Simulation summary

With r2SCAN, we obtain for Mg2MnNi2 [Immm] a mean Bader basin volume (Mg) of 6.2 Å³, a mean Bader basin volume (Mn) of 17.8 Å³ and a mean Bader basin volume (Ni) of 22.8 Å³. With r²SCAN+rVV10, we obtain for trigonal Sr3EuN2I2 [P3m1, trigonal] a mean Bader basin volume (Sr) of 19.4 Å³, a mean Bader basin volume (Eu) of 20.9 Å³, a mean Bader basin volume (N) of 22.5 Å³ and a mean Bader basin volume (I) of 42.2 Å³. With r2SCAN, we obtain for trigonal AcAuAsH [P3m1, trigonal] a mean Bader basin volume (Ac) of 24.5 Å³, a mean Bader basin volume (Au) of 23.6 Å³, a mean Bader basin volume (As) of 25.7 Å³ and a mean Bader basin volume (H) of 6.7 Å³. With r2SCAN, we obtain for orthorhombic BaSr2In4 [Immm, orthorhombic] a mean Bader basin volume (Ba) of 29.8 Å³, a mean Bader basin volume (Sr) of 23.7 Å³ and a mean Bader basin volume (In) of 41.9 Å³.